Calculated properties

## C12H12N2 [P-1, triclinic]
r2SCAN+rVV10 results
mean electron mass: 3.50 electron masses

## Na3Y3TcO8 [R-3m]
r2SCAN results
mean electron mass: 4.60 electron masses

## KYbBi [P4/nmm, tetragonal]
r2SCAN+rVV10 results
mean electron mass: 0.61 electron masses

## HgAl3GaSb4Te [Pm, monoclinic]
PBEsol results
mean electron mass: 0.04 electron masses